Calculated properties

DFT-PBEsol predicts that Cu₇Co [Fm3̄m] (remark: not the ground state) has a volume of 11 Å³ per atom.
DFT-HSE06 gives La9Ni5O19 [Fmm2] a calculated least direct gap of 1.72 eV.
r²SCAN with HSE06 band edges predicts that O vacancy in MoO3 [P63/m] (site 6h at 0.01 0.28 0.25, in equilibrium with the phases into which the crystal would decompose) (remark: further charges may be stable) has a formation energy with Fermi level in mid gap of 1.51 eV.
MACE-MPA-0 (machine-learned potential) predicts that CoZnAl₂ [Cmcm] has a lowest optical phonon at the zone centre (negative if imaginary) of 82.01 cm⁻¹.
DFT-r2SCAN predicts that Ba₁₀Al₃Ge₇ [P6₃/mcm] has a net moment of 0.0 μB per atom.
r²SCAN with HSE06 band edges predicts that Li replacing Zn (LiZn) in ZnInPS [R3m] has a transition level above valence band (0/-1) of 0.05 eV and a transition level below conduction band (0/-1) of 1.64 eV.
r²SCAN+U gives CaCrO₃ [Pnma] a volume of 10 Å³ per atom.
r²SCAN+U gives Cs₂MnP₄O₁₂ [P2₁/c] a net moment of 0.0 μB per atom.